Crystal  Space group  Functional  Principal EFG component Vzz at the Sr site [×10²¹ V/m²]  Electric field gradient asymmetry η at the strontium nucleus  Sr quadrupolar coupling constant CQ (absolute value) [MHz]  Highest pure quadrupole resonance frequency of strontium [MHz]  Principal EFG component Vzz at the Mg site [×10²¹ V/m²]  Electric field gradient asymmetry η at the magnesium nucleus
monoclinic strontium magnesium bromide Sr2MgBr6  P2_1/c, no. 14  r2SCAN+rVV10  -3.00  0.28  22.1  3.66  0.60  0.92